DFT results

## TiSnF$_{8}$ (Cmmm), two-dimensional structure, 2 layers
DFT (LDA) results
cleaving energy: 0.49 J/m²